Simulation summary

crystal, symmetry, theory, c_v at 298 K [J/(g K)]
triclinic Ca3Al3N5, P-1, r²SCAN, 0.726
SrCa2SbN, P4/mmm, r²SCAN, 0.379